Crystal	Symmetry	Method	Remark	Result
TiRhAs	Pnma	r2SCAN meta-GGA	-	unit cell volume 179.3 Å³; number of atoms in the cell 12
Y2InN	Cmcm	r2SCAN meta-GGA	-	unit cell volume (16 atoms) 328.2 Å³
V3Ru3Ga2	R3m	GGA-PBEsol	-	cell volume V (hexagonal axes) 316.4 Å³; number of formula units Z 3
RuAg	R-3m	PET-OMAD-S (machine-learned potential)	-	conventional cell volume (hexagonal axes, 6 atoms) 89.01 Å³
Ti2TaMo3	P3m1	EAM (force field)	-	volume of the conventional unit cell 99.86 Å³; number of formula units Z 1
CsCuO	I4/mmm	HSE06 hybrid DFT	-	cell volume V (24 atoms) 600.2 Å³; volume per atom 25.01 Å³
LaSO	Cmce	r2SCAN+rVV10	-	cell volume V (Z = 8) 463.8 Å³
TiSn3S4Te4	C2	GGA-PBEsol	-	cell volume V 640.5 Å³; number of atoms in the cell 24
HgMg4Te5	R3m	PET-MAD-S 1.6 (machine-learned potential)	-	unit cell volume (hexagonal axes, 30 atoms) 1023 Å³
Cs2CdCrCl6	I4/mmm	r2SCAN+U+rVV10	-	volume of the unit cell 547.0 Å³; number of formula units Z 2; volume per atom 27.35 Å³
LaMnSbO6	P312	r2SCANh	-	unit cell volume 117.9 Å³; number of atoms in the cell 9
FeCo2In2Ga2	Fmmm	HISS	doubtful	unit cell volume (28 atoms) 482.8 Å³